Calculated properties

BeZnSi2P4 in I-4, (101) surface, ending in half a plane of Zn over P; DFT (r2SCAN); mean surface energy: 1.37 J/m²; mean tensile surface stress averaged over directions: 0.5 N/m
NiSi3P3 in P2_1, (1 0 0) surface plane, SiP-terminated, with Si beneath and, on the other side, Si-terminated, with 2 P beneath; DFT (r2SCAN); mean surface energy: 0.82 J/m²; mean tensile surface stress averaged over directions: 3.0 N/m
ZrCoSn in P-62m, (0001) surface plane, Co2Sn3-terminated, with Zr3Co beneath and, on the other side, Zr3Co-terminated, with Co2Sn3 beneath; DFT (r2SCAN); mean surface energy: 1.89 J/m²; mean tensile surface stress averaged over directions: 0.9 N/m
HgIn4As4Se in R3m, (10-11) surface, ending in half a plane of As over In and Se and, on the other side, ending in half a plane of As over Hg; r2SCAN+rVV10; mean surface energy: 0.77 J/m²; mean tensile surface stress averaged over directions: 0.7 N/m
Zr3O in R32, (11-26) surface plane, O-terminated, with 3 Zr beneath and, on the other side, terminated by 3 Zr, with O beneath; DFT (r2SCAN); mean surface energy: 1.81 J/m²; mean tensile surface stress averaged over directions: 1.8 N/m
Pd21Ge8 in I4_1/a, (1 1 0) surface plane, Pd3Ge-terminated, with Pd beneath and, on the other side, Pd-terminated, with Ge beneath; DFT (r2SCAN); mean surface energy: 1.45 J/m²; mean tensile surface stress averaged over directions: 1.8 N/m
Hf5Ge3 in P63/mcm, (10-11) surface, ending in Ge over Hf and, on the other side, ending in 2 Hf over Ge; DFT (r2SCAN); mean surface energy: 2.06 J/m²; mean tensile surface stress averaged over directions: 2.0 N/m
CaPtP in Pmc2_1, (0 0 1) surface plane, Ca-terminated, with P beneath and, on the other side, Ca-terminated, with Pt beneath; DFT (r2SCAN); mean surface energy: 1.41 J/m²; mean tensile surface stress averaged over directions: 0.6 N/m
RbAu5 in P6/mmm, (0001) surface, ending in 3 Au over RbAu2 and, on the other side, ending in RbAu2 over 3 Au; DFT (r2SCAN); mean surface energy: 0.85 J/m²; mean tensile surface stress averaged over directions: 1.6 N/m
NdRh3C in Pm-3m, (1 1 1) surface plane, C-terminated, with NdRh3 beneath and, on the other side, NdRh3-terminated, with C beneath; DFT (r2SCAN); mean surface energy: 1.69 J/m²; mean tensile surface stress averaged over directions: 2.3 N/m
Y2AlF9 in P-3m1, (0001) surface plane, terminated by a half layer of F, with Al beneath and, on the other side, terminated by a half layer of F, with Y beneath; DFT (r2SCAN); mean surface energy: 0.76 J/m²; filled surface states above valence top: 1.27 eV; empty surface states below conduction bottom: 0.10 eV; mean tensile surface stress averaged over directions: 0.4 N/m
Ag2Ga2Te3Se in C2, (110) surface, ending in Se over Ga and, on the other side, ending in Ag over Te; r2SCAN+rVV10; mean surface energy: 0.44 J/m²; mean tensile surface stress averaged over directions: 0.0 N/m
Sc5TaC4 in C2/m, (2 0 -1) surface plane, Sc-terminated, with Sc and 2 C beneath and, on the other side, Sc-terminated, with 2 C beneath; DFT (r2SCAN); mean surface energy: 2.05 J/m²; mean tensile surface stress averaged over directions: -0.9 N/m
perovskite LiNiH3, (1 1 1) surface plane, LiH3-terminated, with Ni beneath and, on the other side, Ni-terminated, with LiH3 beneath; DFT (r2SCAN); mean surface energy: 1.30 J/m²; mean tensile surface stress averaged over directions: 0.8 N/m
AlTa7N8 in Fm-3m, (3 3 1) surface plane, terminated by a half layer of Ta, with 2 N beneath; DFT (r2SCAN); mean surface energy: 1.95 J/m²; mean tensile surface stress averaged over directions: 1.4 N/m
Pb4Zr3TiO12 in I4mm, (1 0 0) surface plane, Pb4O4-terminated, with Zr3TiO8 beneath and, on the other side, Zr3TiO8-terminated, with Pb4O4 beneath; DFT (r2SCAN); mean surface energy: 0.78 J/m²; mean tensile surface stress averaged over directions: 2.0 N/m
YScMg2Ag4 in R-3m, (10-11) surface plane, Y-terminated, with Ag beneath and, on the other side, Ag-terminated, with Mg beneath; DFT (r2SCAN); mean surface energy: 1.25 J/m²; mean tensile surface stress averaged over directions: 1.0 N/m
YAg2Zn3 in P6/mmm, (0001) surface plane, YAg2-terminated, with 3 Zn beneath and, on the other side, terminated by 3 Zn, with YAg2 beneath; DFT (r2SCAN); mean surface energy: 1.27 J/m²; mean tensile surface stress averaged over directions: 1.2 N/m
YNi4Si in Cmmm, (0 0 1) surface plane, Ni2Si-terminated, with YNi2 beneath and, on the other side, YNi2-terminated, with Ni2Si beneath; DFT (r2SCAN); mean surface energy: 2.17 J/m²; mean tensile surface stress averaged over directions: 1.9 N/m
AgTaO3 in R3c, (01-18) surface, ending in O over AgTaO; DFT (r2SCAN); mean surface energy: 1.01 J/m²; mean tensile surface stress averaged over directions: 1.2 N/m
BaNb2O6 in C222_1, (0 0 1) surface plane, Ba2O2-terminated, with 3 O beneath and, on the other side, terminated by 3 O, with 2 Nb beneath; DFT (r2SCAN); mean surface energy: 0.94 J/m²; filled surface states above valence top: 0.19 eV; mean tensile surface stress averaged over directions: 0.2 N/m
YAgHfS4 in Imma, (0 0 1) surface plane, Hf2S4-terminated, with Ag beneath and, on the other side, Ag-terminated, with 2 S beneath; DFT (r2SCAN); mean surface energy: 0.58 J/m²; filled surface states above valence top: 0.45 eV; mean tensile surface stress averaged over directions: 0.6 N/m
Y3Ge7 in Cmmm, (0 0 1) surface plane, terminated by Ge (out of 5 Ge), with Y3Ge2 beneath and, on the other side, terminated by 4 Ge (out of 5 Ge), with Y3Ge2 beneath; DFT (r2SCAN); mean surface energy: 1.02 J/m²; mean tensile surface stress averaged over directions: 0.7 N/m
Hf2ZrAl in P4/mmm, (1 0 0) surface plane, HfZr-terminated, with HfAl beneath and, on the other side, HfAl-terminated, with HfZr beneath; DFT (r2SCAN); mean surface energy: 1.93 J/m²; mean tensile surface stress averaged over directions: 2.2 N/m